{"compound": "Bi14MoO24", "space_group": "P1", "method": "DFT-HSE06", "calculated VBM–CBM gap [eV]": 3.80}
{"compound": "RbTmMgTe3", "space_group": "Cmcm", "method": "DFT-HSE06", "remark": "4f levels left out", "calculated VBM–CBM gap [eV]": 2.38}
{"compound": "Fr2PbS3", "space_group": "C2/m", "method": "r²SCAN+rVV10", "calculated VBM–CBM gap [eV]": 1.78}
{"compound": "Li3FeCuH6", "space_group": "R-3m", "method": "DFT-HSE06", "calculated VBM–CBM gap [eV]": 3.29}